Computed values

compound & space group & theory & result \\
\hline
trigonal Ga$_4$SeS$_3$ & P3m1 & PBE+D3(BJ) & volume of the conventional unit cell 177.3 Å³; number of formula units Z 1 \\
trigonal Cd$_2$HgSe$_3$ & P3m1 & PET-OMat-S+D3(BJ) (machine-learned potential) & volume of the conventional unit cell (Z = 1) 173.8 Å³; volume per atom 28.97 Å³ \\
TiO2 & P42/nmc & LDA & volume of the conventional unit cell (6 atoms) 55.98 Å³; volume per atom 9.331 Å³ \\
tetragonal MnCo$_3$H & I4mm & r2SCAN & volume of the conventional unit cell (10 atoms) 96.10 Å³; volume per atom 9.610 Å³ \\